First-principles data

r2SCAN meta-GGA predicts that Na2Pd2USe4 (C2/m, No. 12) has a Pd 4d electron count per atom (filled states) of 9.2, a Pd 4d-band center vs. E_F (occupied states) of -2.52 eV, a U 6d electron count per atom (filled states) of 2.7, a U 5f electron count per atom (filled states) of 2.9, a U 5f-band center vs. E_F (occupied states) of -1.12 eV and a Se 4p electron count per atom (filled states) of 4.5.
r2SCAN meta-GGA gives SrMg4AgZn2 (R-3m, No. 166) an Ag 4d electron count per atom (filled states) of 9.9, an Ag 4d-band center vs. E_F (occupied states) of -5.57 eV, a Zn 3d electron count per atom (filled states) of 10 and a Zn 3d-band center vs. E_F (occupied states) of -7.36 eV.
r2SCAN meta-GGA predicts that CuCo2FeCr8S16 (R3m) has a Cu 3d electron count per atom (filled states) of 9.7, a mean energy of the filled copper 3d states measured from the valence band edge of -1.76 eV, a Co 3d electron count per atom (filled states) of 7.4, a mean energy of the filled cobalt 3d states measured from the valence band edge of -2.75 eV, a Fe 3d electron count per atom (filled states) of 6.2 and a mean energy of the filled iron 3d states measured from the valence band edge of -4.22 eV.
r²SCAN+rVV10 predicts that YZnInSe3 (Pnma, No. 62) has an Y 4d electron count per atom (filled states) of 1.9, a Zn 3d electron count per atom (filled states) of 10, a mean energy of the filled zinc 3d states measured from the valence band edge of -7.24 eV, an In 5s electron count per atom (filled states) of 1.9, a mean energy of the filled indium 5s states measured from the valence band edge of -3.06 eV and an In 5p electron count per atom (filled states) of 0.9.
r2SCAN meta-GGA gives La2AgO (Cmcm) a La 5d electron count per atom (filled states) of 1.9, a La 5d-band center vs. E_F (occupied states) of -2.07 eV, a La 4f electron count per atom (filled states) of 0.2, a La 4f-band center vs. E_F (occupied states) of -2.21 eV, an Ag 4d electron count per atom (filled states) of 9.7 and an Ag 4d-band center vs. E_F (occupied states) of -5.10 eV.
r²SCAN+rVV10 gives Tl3PaPu3S8 (R-3m, No. 166) a Tl 6s electron count per atom (filled states) of 1.9, a mean energy of the filled thallium 6s states measured from the valence band edge of -5.37 eV, a Tl 6p electron count per atom (filled states) of 0.8, a Pa 6d electron count per atom (filled states) of 2.4, a Pa 5f electron count per atom (filled states) of 1.7 and a mean energy of the filled protactinium 5f states measured from the valence band edge of -1.54 eV.
r2SCAN meta-GGA gives Zr3O3N2 (Cmcm) a Zr 4d electron count per atom (filled states) of 1.9, a mean energy of the filled zirconium 4d states measured from the valence band edge of -3.22 eV, an O 2p electron count per atom (filled states) of 4.9, a mean energy of the filled oxygen 2p states measured from the valence band edge of -3.25 eV, a N 2p electron count per atom (filled states) of 4.2 and a mean energy of the filled nitrogen 2p states measured from the valence band edge of -1.65 eV.
r2SCAN meta-GGA gives Pt3Zn7 (C2/m, No. 12) a Pt 5d electron count per atom (filled states) of 9.4, a Pt 5d-band center vs. E_F (occupied states) of -3.64 eV, a Zn 3d electron count per atom (filled states) of 10 and a Zn 3d-band center vs. E_F (occupied states) of -7.80 eV.
r2SCAN meta-GGA gives BaSrAuGe2Si (Fmmm) a Ge 4p electron count per atom (filled states) of 3.4, a Ge 4p-band center vs. E_F (occupied states) of -2.97 eV, a Si 3p electron count per atom (filled states) of 3.4 and a Si 3p-band center vs. E_F (occupied states) of -3.00 eV.
r2SCAN meta-GGA gives Mn4InGaC2 (P-6m2, No. 187) a Mn 3d electron count per atom (filled states) of 5.6, a Mn 3d-band center vs. E_F (occupied states) of -3.00 eV, an In 5s electron count per atom (filled states) of 1.1, an In 5s-band center vs. E_F (occupied states) of -6.57 eV, an In 5p electron count per atom (filled states) of 2.4 and an In 5p-band center vs. E_F (occupied states) of -4.24 eV.
r2SCAN meta-GGA predicts that Y3HfRu4 (R-3m, No. 166) has an Y 4d electron count per atom (filled states) of 2.1, an Y 4d-band center vs. E_F (occupied states) of -1.96 eV, a Hf 5d electron count per atom (filled states) of 2.7, a Hf 5d-band center vs. E_F (occupied states) of -2.10 eV, a Ru 4d electron count per atom (filled states) of 7.5 and a Ru 4d-band center vs. E_F (occupied states) of -1.65 eV.
r²SCAN+rVV10 predicts that Cu3AsTe4 (Pmn21, No. 31) has a Te 5s electron count per atom (filled states) of 1.8, a Te 5s-band center vs. E_F (occupied states) of -11.73 eV, a Te 5p electron count per atom (filled states) of 4.4 and a Te 5p-band center vs. E_F (occupied states) of -3.41 eV.
r²SCAN+U+rVV10 predicts that Tl4MnI7 (P21/m, No. 11) has a Tl 6s electron count per atom (filled states) of 1.9, a Tl 6s-band center vs. E_F (occupied states) of -4.47 eV, a Tl 6p electron count per atom (filled states) of 1.1, a Mn 3d electron count per atom (filled states) of 5.2, a Mn 3d-band center vs. E_F (occupied states) of -4.45 eV and an I 5p electron count per atom (filled states) of 5.3.
r²SCAN+rVV10 gives C36H24Cl4N2O8 (P-1) a N 2p electron count per atom (filled states) of 3.5, a mean energy of the filled nitrogen 2p states measured from the valence band edge of -6.73 eV, a Cl 3p electron count per atom (filled states) of 5.0 and a mean energy of the filled chlorine 3p states measured from the valence band edge of -3.30 eV.
r2SCAN meta-GGA predicts that V9Ga2Sn (Pmmm) has a V 3d electron count per atom (filled states) of 4.0, a V 3d-band center vs. E_F (occupied states) of -1.52 eV, a Ga 4s electron count per atom (filled states) of 1.2, a Ga 4s-band center vs. E_F (occupied states) of -7.22 eV, a Ga 4p electron count per atom (filled states) of 2.8 and a Ga 4p-band center vs. E_F (occupied states) of -2.81 eV.
r²SCAN+U gives CaFe2AmO6 (P21, No. 4) an O 2p electron count per atom (filled states) of 5.0 and a mean energy of the filled oxygen 2p states measured from the valence band edge of -2.62 eV.
r2SCAN meta-GGA predicts that Ta4Nb2Sn3C3 (C2/c, No. 15) has a Ta 5d electron count per atom (filled states) of 4.0, a Ta 5d-band center vs. E_F (occupied states) of -3.63 eV, a Nb 4d electron count per atom (filled states) of 4.2, a Nb 4d-band center vs. E_F (occupied states) of -3.33 eV, a Sn 5s electron count per atom (filled states) of 1.4 and a Sn 5s-band center vs. E_F (occupied states) of -8.22 eV.
r2SCAN meta-GGA predicts that La3Zn4In2 (C2/m, No. 12) has an In 5s electron count per atom (filled states) of 1.3, an In 5s-band center vs. E_F (occupied states) of -5.54 eV, an In 5p electron count per atom (filled states) of 2.7 and an In 5p-band center vs. E_F (occupied states) of -1.64 eV.
r²SCAN+rVV10 gives C15H9F5N2O2 (P-1, No. 2) a C 2p electron count per atom (filled states) of 2.5, a mean energy of the filled carbon 2p states measured from the valence band edge of -5.28 eV, a H 1s electron count per atom (filled states) of 0.6, a mean energy of the filled hydrogen 1s states measured from the valence band edge of -6.00 eV, an O 2p electron count per atom (filled states) of 4.7 and a mean energy of the filled oxygen 2p states measured from the valence band edge of -3.27 eV.
r²SCAN+rVV10 predicts that CaIn2As2 (P63/mmc) has an In 5s electron count per atom (filled states) of 1.1, a mean energy of the filled indium 5s states measured from the valence band edge of -6.31 eV, an In 5p electron count per atom (filled states) of 1.8, an As 4s electron count per atom (filled states) of 1.6, a mean energy of the filled arsenic 4s states measured from the valence band edge of -11.27 eV and an As 4p electron count per atom (filled states) of 4.2.
r2SCAN meta-GGA predicts that Na2SnGe2O6(OH)2 (P-1) has a Sn 5s electron count per atom (filled states) of 0.6, a mean energy of the filled tin 5s states measured from the valence band edge of -6.32 eV, a Sn 5p electron count per atom (filled states) of 0.9, a mean energy of the filled tin 5p states measured from the valence band edge of -3.76 eV, a Ge 4s electron count per atom (filled states) of 0.6 and a mean energy of the filled germanium 4s states measured from the valence band edge of -7.18 eV.
r2SCAN meta-GGA predicts that La2Ni5Si3 (Ibam) has a La 5d electron count per atom (filled states) of 2.4, a La 5d-band center vs. E_F (occupied states) of -2.83 eV, a La 4f electron count per atom (filled states) of 0.2, a La 4f-band center vs. E_F (occupied states) of -1.96 eV, a Ni 3d electron count per atom (filled states) of 8.9 and a Ni 3d-band center vs. E_F (occupied states) of -2.03 eV.
r2SCAN meta-GGA gives Ba3Pd4As4 (C2/m, No. 12) a Ba 5p electron count per atom (filled states) of 6.0, a Ba 5p-band center vs. E_F (occupied states) of -13.34 eV, a Pd 4d electron count per atom (filled states) of 9.4, a Pd 4d-band center vs. E_F (occupied states) of -2.97 eV, an As 4s electron count per atom (filled states) of 1.7 and an As 4s-band center vs. E_F (occupied states) of -10.94 eV.
r²SCAN+rVV10 gives GdYBr6 (C2, No. 5) a Gd 5d electron count per atom (filled states) of 1.7, a Gd 4f electron count per atom (filled states) of 7.1, a mean energy of the filled gadolinium 4f states measured from the valence band edge of -3.71 eV, an Y 4d electron count per atom (filled states) of 1.7, a Br 4p electron count per atom (filled states) of 5.3 and a mean energy of the filled bromine 4p states measured from the valence band edge of -1.31 eV.
r²SCAN+rVV10 predicts that Cs2ScGaTe4 (Fddd, No. 70) has a Cs 5p electron count per atom (filled states) of 6.0, a mean energy of the filled cesium 5p states measured from the valence band edge of -8.52 eV, a Sc 3d electron count per atom (filled states) of 1.7, a mean energy of the filled scandium 3d states measured from the valence band edge of -1.50 eV, a Ga 4s electron count per atom (filled states) of 1.1 and a mean energy of the filled gallium 4s states measured from the valence band edge of -6.87 eV.
r2SCAN meta-GGA predicts that EuAu2GaAl (P4/nmm) has a Eu 5d electron count per atom (filled states) of 1.7, a Eu 5d-band center vs. E_F (occupied states) of -3.01 eV, a Eu 4f electron count per atom (filled states) of 6.8, a Eu 4f-band center vs. E_F (occupied states) of -0.33 eV, an Au 5d electron count per atom (filled states) of 9.5 and an Au 5d-band center vs. E_F (occupied states) of -5.24 eV.
r²SCAN+rVV10 gives Yb2Te5O13 (P-1) an Yb 5d electron count per atom (filled states) of 1.2, a mean energy of the filled ytterbium 5d states measured from the valence band edge of -3.53 eV, an Yb 4f electron count per atom (filled states) of 13, a mean energy of the filled ytterbium 4f states measured from the valence band edge of -1.48 eV, a Te 5s electron count per atom (filled states) of 1.4 and a mean energy of the filled tellurium 5s states measured from the valence band edge of -8.14 eV.
r²SCAN+rVV10 predicts that Rb2CdBr3Cl (Immm, No. 71) has a Rb 4p electron count per atom (filled states) of 6.0, a mean energy of the filled rubidium 4p states measured from the valence band edge of -9.09 eV, a Cd 4d electron count per atom (filled states) of 10, a mean energy of the filled cadmium 4d states measured from the valence band edge of -6.93 eV, a Br 4p electron count per atom (filled states) of 5.7 and a mean energy of the filled bromine 4p states measured from the valence band edge of -0.86 eV.
r²SCAN+rVV10 predicts that Pb5Bi2Po2S6 (P-3m1, No. 164) has a Po 6p electron count per atom (filled states) of 4.2, a mean energy of the filled polonium 6p states measured from the valence band edge of -2.19 eV, a S 3p electron count per atom (filled states) of 4.7 and a mean energy of the filled sulfur 3p states measured from the valence band edge of -2.67 eV.
r²SCAN+rVV10 predicts that La3Sb3N (C2/m, No. 12) has a Sb 5p electron count per atom (filled states) of 3.5, a Sb 5p-band center vs. E_F (occupied states) of -2.32 eV, a N 2p electron count per atom (filled states) of 3.8 and a N 2p-band center vs. E_F (occupied states) of -2.91 eV.
r2SCAN meta-GGA predicts that Y2Pd3GaSi4 (P-4m2, No. 115) has an Y 4d electron count per atom (filled states) of 2.1, an Y 4d-band center vs. E_F (occupied states) of -2.83 eV, a Pd 4d electron count per atom (filled states) of 9.2, a Pd 4d-band center vs. E_F (occupied states) of -4.42 eV, a Ga 4s electron count per atom (filled states) of 1.0 and a Ga 4s-band center vs. E_F (occupied states) of -8.00 eV.
r2SCAN meta-GGA predicts that YAgIn (Pnma, No. 62) has an In 5p electron count per atom (filled states) of 2.7 and an In 5p-band center vs. E_F (occupied states) of -2.05 eV.